Compound & Space group & Functional & Result \\
\hline
NiIr2O6 & P321 & r2SCAN+U & sizes of spin moments (with spin-orbit coupling, Ni) 1.43 μB; sizes of spin moments (with spin-orbit coupling, Ir) 0.49 μB; net spin moment (with spin-orbit coupling) 1.01 μB per formula unit \\
MnPtAuZn & I$\bar{4}$m2 & r²SCAN & sizes of spin moments (with spin-orbit coupling, Mn) 4.09 μB \\
Na$_2$MnSn$_2$S$_6$ & C2/m & r²SCAN & sizes of spin moments (with spin-orbit coupling, Mn) 4.37 μB \\
Cs$_2$NpCl$_4$F$_2$ & I4/mmm & r2SCAN+U & sizes of spin moments (with spin-orbit coupling, Np) 2.39 μB; net spin moment (with spin-orbit coupling) 2.88 μB per formula unit \\